Computed values

At the r2SCAN+rVV10 level, GeTeCl [P-1] shows a mean Bader charge (Ge) of 0.69 e, a mean Bader charge (Te) of -0.06 e and a mean Bader charge (Cl) of -0.63 e.

At the r²SCAN level, V$_{2}$ZnTe$_{2}$O$_{10}$ [P$\bar{1}$, triclinic] shows a mean Bader charge (Zn) of 1.46 e, a mean Bader charge (V) of 2.33 e, a mean Bader charge (Te) of 2.47 e and a mean Bader charge (O) of -1.11 e.

At the r²SCAN level, AlCu$_{6}$Hf [Pmm2, orthorhombic] shows a mean Bader charge (Hf) of 1.56 e, a mean Bader charge (Cu) of -0.53 e and a mean Bader charge (Al) of 1.61 e.

According to r2SCAN+rVV10, HfTl$_{2}$Br$_{2}$Cl$_{4}$ [C2/m, monoclinic] has a mean Bader charge (Tl) of 0.78 e, a mean Bader charge (Hf) of 2.43 e, a mean Bader charge (Br) of -0.63 e and a mean Bader charge (Cl) of -0.69 e.

At the r2SCAN+rVV10 level, CeLa$_{3}$K$_{3}$Se$_{8}$ [R$\bar{3}$m, rhombohedral] shows a mean Bader charge (K) of 0.81 e, a mean Bader charge (La) of 1.86 e, a mean Bader charge (Ce) of 1.86 e and a mean Bader charge (Se) of -1.23 e.

At the r²SCAN level, Ta$_{2}$TiTe$_{4}$ [C2/m, monoclinic] shows a mean Bader charge (Ti) of 1.30 e, a mean Bader charge (Ta) of 1.06 e and a mean Bader charge (Te) of -0.86 e.

According to r²SCAN, Pt$_{9}$PdMn$_{2}$ [P4/mmm, tetragonal] has a mean Bader charge (Mn) of 1.14 e, a mean Bader charge (Pd) of 0.17 e and a mean Bader charge (Pt) of -0.27 e.

According to r²SCAN, zirconium cobalt (ZrCo) [Pnma, orthorhombic] has a mean Bader charge (Zr) of 1.34 e and a mean Bader charge (Co) of -1.34 e.